Simulation summary

According to RPA+ on HSE06's orbitals, diffusion of interstitial boron in AlN (q=-1, unpaired electrons: 2) (remark: If the spin changes on the way, to 0 unpaired electrons, the barrier in r2SCAN could be as low as 0.70 eV; In HSE06 the form with 0 unpaired electrons is 0.08 eV lower, and its own barrier is 0.64 eV; The program warned of lost_moment; this method missed its lab check) has a migration barrier (within the (0 0 1) plane) of 1.96 eV.
At the r²SCAN level, diffusion of interstitial hydrogen in θ-Al₂O₃ (q=+1) shows a migration barrier (along [0 1 0]) of 0.32 eV, a upper bound on the migration barrier (within the (2 0 -1) plane) of 1.35 eV and a upper bound on the migration barrier (in all three dimensions) of 1.38 eV.
At the RPA+ on r2SCAN's orbitals level, diffusion of interstitial silicon in InP (q=+2) shows a migration barrier (in all three dimensions) of 1.14 eV.
At the r2SCAN on a learned potential's paths level, O migration by the vacancy mechanism in Zr3O (R-3c) (path: the easiest) shows a migration barrier of 2.08 eV.
According to HSE, diffusion of interstitial lithium in garnet Y₃Al₅O₁₂ (q=+1) (remark: this method missed its lab check) has a migration barrier (in all three dimensions) of 0.26 eV.
According to CCSD(T) embedded in RPA+, Ge migration by the vacancy mechanism in C (diamond-cubic, on C's site, paired with a vacancy of C, charge -2) (remark: HSE06's own value at that k-point differs by 0.53 eV from that with the cell's usual sampling, so the defect's levels disperse or its state differs; this method missed its lab check) has a migration barrier (in all three dimensions) of 8.44 eV.
At the HSE level, zinc-vacancy-assisted migration of zinc-site beryllium in ZnO (q=-2) shows a migration barrier (in all three dimensions) of 1.65 eV and a top of the highest hop in which the guest moves of 1.65 eV.
According to r2SCAN on a learned potential's paths, Mg migration by the vacancy mechanism in MgZnO2 (Pmc21) (charge: 2, path: the easiest) has a migration barrier of 1.19 eV.
At the r2SCAN on a learned potential's paths level, diffusion of interstitial indium in SmMgIn (P6̄2m, no. 189) (path: the easiest) shows a migration barrier of 0.60 eV.
At the r²SCAN level, Pt migration by the interstitial mechanism in Y2O3 (Ia-3) (bixbyite, charge 0) shows a migration barrier (in all three dimensions) of 1.49 eV.
At the HSE level, diffusion of interstitial tungsten in zinc-blende BN (q=+2) shows a migration barrier (in all three dimensions) of 2.15 eV.
At the RPA+ on r2SCAN's orbitals level, diffusion of interstitial bromine in ZnTe (q=-1) (remark: this method missed its lab check) shows a migration barrier (in all three dimensions) of 0.87 eV.
According to RPA+ on r2SCAN's orbitals, diffusion of interstitial lithium in monoclinic ZrO₂ (q=+1) (remark: this method missed its lab check) has a migration barrier (within the (1 0 0) plane) of 1.17 eV.
According to r2SCAN on a learned potential's paths, diffusion of interstitial calcium in Ca₂Hf₇O₁₆ (R3̄, no. 148) (ion charge: 2, path: the easiest) has a migration barrier of 1.47 eV.
According to RPA+ on r2SCAN's orbitals, diffusion of interstitial nickel in 3C-SiC (q=0) (remark: this method missed its lab check) has a migration barrier (in all three dimensions) of 2.46 eV.
According to HSE, diffusion of interstitial tin in rutile GeO₂ (q=+4) has a migration barrier (along [0 1 0]) of 2.33 eV.
According to r2SCAN on a learned potential's paths, diffusion of interstitial barium in ordered BaZr₀.₇₅Ti₀.₂₅O₃ (I4mm, no. 107) (ion charge: 2, path: the easiest) has a migration barrier of 0.11 eV.
According to r²SCAN, diffusion of interstitial ruthenium in hexagonal La₂O₃ (q=+2) (remark: If the spin changes on the way, to 2 unpaired electrons, the barrier in r2SCAN could be as low as 2.71 eV; If the spin changes on the way, to 2 unpaired electrons, the barrier in HSE06 could be as low as 2.69 eV) has a migration barrier (within the (0 0 1) plane) of 3.31 eV and a upper bound on the migration barrier (in all three dimensions) of 3.86 eV.
According to r²SCAN, Fe migration by the interstitial mechanism in Si (Fd-3m) (diamond-cubic, charge 0, unpaired electrons: 2) has a migration barrier (in all three dimensions) of 0.74 eV.
At the HSE06 on a learned potential's paths level, vacancy-mediated oxygen self-diffusion in Gd₃Sc₅O₁₂ (Ia3̄d, no. 230) (ion charge: -2, path: the easiest) shows a migration barrier of 0.33 eV.
According to HSE, diffusion of interstitial magnesium in α-quartz SiO₂ (q=+2) has a migration barrier (along [0 0 1]) of 0.10 eV.
According to r2SCAN on a learned potential's paths, vacancy-mediated nitrogen self-diffusion in Ti₇WN₈ (Fm3̄m, no. 225) (path: the easiest) has a migration barrier of 3.36 eV.
According to r2SCAN on a learned potential's paths, O migration by the vacancy mechanism in cubic BaTiO3 (Pm-3m) (charge: -2, path: the easiest) has a migration barrier of 0.65 eV.
According to r²SCAN, Pd migration by the interstitial mechanism in MgO (Fm-3m) (rock-salt, charge 0) has a migration barrier (in all three dimensions) of 0.38 eV.